- GdPdCu4 in F-43m: r2SCAN total magnetic moment per formula unit 7.52 μB
- MgMnCuPt in F-43m: LDA (remark: not the ground state) net magnetic moment 3.75 μB per formula unit
- CoMnO2 in R-3m: PBE+U (remark: other calculations of this phase find no net moment) net moment per formula unit 2.0 μB
- GdHg2Tl in Fm-3m: r2SCAN net moment per formula unit 0.00 μB
- Sr2MnReO6 in C2/m: r2SCAN magnetic moment per formula unit 0.00 μB
- PtBrCl in P-1: r2SCAN+rVV10 magnetic moment 0.00 μB per formula unit
- Mg9Zn8Mn8O25 in I4/mmm: r2SCAN total spin moment 0.00 μB/formula unit
- NdRh2Pd4InB in P4mm: r2SCAN (remark: 4f moments left out) total spin moment 0.00 μB/formula unit
- CsMnSb in P4/nmm: r2SCAN magnetic moment 0.00 μB/formula unit
- Re2B in P-3m1: r2SCANh total spin moment per formula unit 0.00 μB
- LaRh3Be in Pm-3m: r2SCAN (remark: the magnetic order is undecided) M_tot 0.47 μB per formula unit
- Cs6Te2S in Immm: PBE total spin moment 0.00 μB/formula unit